First-principles data

MgIn2 [P4/nmm]; r²SCAN+rVV10; density: 5.83 g/cm3; energy relative to competing phases: 67 meV/atom; E_coh: 2.41 eV per atom; total density of states (TDOS) at EF: 0.43 per eV per atom
SrAuVTe3 [P21/m]; r²SCAN+rVV10; density: 7.31 g/cm3